DFT results

## CdSnF₆ (R3̄, rhombohedral), calculated at 300 K
r2SCAN results
cubic forces at classical thermal displacements percent of harmonic: 21
four phonon percent of heat carrying phonons scattering: 24
tunnelling percent of conductivity: 13

## Ca4MgSi2N6 (Fddd), at 600 K
r2SCAN results
cubic forces at classical thermal displacements percent of harmonic: 20
four phonon percent of heat carrying phonons scattering: 23
tunnelling percent of conductivity: 38

## HfTiS4 (C2/m), at 300 K
r²SCAN+rVV10 results
cubic forces at classical thermal displacements percent of harmonic: 17
four phonon percent of heat carrying phonons scattering: 14
tunnelling percent of conductivity: 7

## BaGa₄Sb₂O₁₂ (I4/m, tetragonal), calculated at 600 K
r2SCAN results
cubic forces at classical thermal displacements percent of harmonic: 18
four phonon percent of heat carrying phonons scattering: 10
tunnelling percent of conductivity: 25